PtCoRh3Ni3 (space group Pmm2, orthorhombic) was studied in SevenNet-0 (machine-learned potential), where its unit cell volume equals 103.1 Å³ and its number of atoms in the cell equals 8. Within r2SCAN, ZrInSn (space group Cmcm, orthorhombic) is found to have a unit cell volume (12 atoms) of 272.5 Å³. Ge4SSe2Te (space group Pmm2, orthorhombic) was studied in PBEsol, where its unit cell volume equals 178.9 Å³, its number of formula units Z equals 1 and its volume per atom equals 22.36 Å³. Li3Zr3PdPt2Ga3 (space group Imm2, orthorhombic) was studied in r2SCAN+D3(BJ)-ATM, where its unit cell volume (24 atoms) equals 372.5 Å³. Within r2SCAN+D3(BJ), ZnGeN2 (space group P-6m2, hexagonal) is found to have a unit cell volume (Z = 1) of 50.78 Å³. Within r2SCAN, CeCu4Ga (space group Cmmm) is found to have a unit cell volume of 188.2 Å³, a number of atoms in the cell of 12 and a volume per atom of 15.68 Å³. ScCoC2 (space group Amm2, orthorhombic) was studied in PBEsol, where its unit cell volume (Z = 2) equals 81.58 Å³ and its volume per atom equals 10.20 Å³. Within r2SCAN+U+rVV10, LiFeMoI6 (space group P312, trigonal) is found to have a unit cell volume (Z = 1) of 298.1 Å³. Within r2SCAN+D3(BJ)-ATM, YAgSe2 (space group P-42_1m, tetragonal) is found to have a unit cell volume of 193.9 Å³ and a number of atoms in the cell of 8. Within PET-OMat-S (machine-learned potential), CsGeCl3 (space group R3m, rhombohedral) is found to have a unit cell volume (hexagonal axes, 15 atoms) of 511.3 Å³. NbCuGe (space group Pnma) was studied in r2SCAN, where its unit cell volume equals 176.6 Å³ and its number of formula units Z equals 4. Within PBEsol, Pt5In (space group Cmmm, orthorhombic) is found to have a unit cell volume of 187.5 Å³ and a number of atoms in the cell of 12. Within LDA, ScKTe2 (space group P-421m) is found to have a unit cell volume (8 atoms) of 244.7 Å³ and a volume per atom of 30.59 Å³. KPdS6Br (space group P312, trigonal) was studied in r2SCAN (remark: doubtful: it relaxed to a cell whose proportions differ from the given one's by over 8%), where its unit cell volume equals 252.6 Å³ and its number of atoms in the cell equals 9. Within r2SCAN, MgZr4O9 (space group C2/m) is found to have a unit cell volume of 660.8 Å³ and a number of formula units Z of 4. NdNiRuAsP (space group P4/nmm, tetragonal) was studied in r2SCAN, where its unit cell volume equals 164.1 Å³, its number of formula units Z equals 2 and its volume per atom equals 16.41 Å³. GeSi3O8 (space group P2/m) was studied in r2SCAN, where its unit cell volume equals 98.05 Å³ and its number of atoms in the cell equals 12. Nb3Mo (space group C2/m, monoclinic) was studied in SOGGA, where its unit cell volume equals 134.1 Å³, its number of atoms in the cell equals 8 and its volume per atom equals 16.77 Å³. Sc5Ru4Pb (space group P4/mmm) was studied in r2SCAN, where its unit cell volume equals 178.5 Å³ and its number of atoms in the cell equals 10. Within rev-vdW-DF2, HNiSe2 (space group Pmn2_1, orthorhombic) is found to have a unit cell volume (Z = 2) of 135.3 Å³. Pt2BiSbAs2 (space group P21) was studied in PBEsol, where its unit cell volume (Z = 2) equals 248.7 Å³. Within r2SCAN+rVV10, La2BiN (space group P4/nmm, tetragonal) is found to have a unit cell volume (Z = 2) of 219.8 Å³. Within PBE, EuAg5 (space group P6/mmm) is found to have a unit cell volume (6 atoms) of 131.2 Å³. Ag3W2O8 (space group C2/m) was studied in HSE06, where its unit cell volume (26 atoms) equals 425.6 Å³.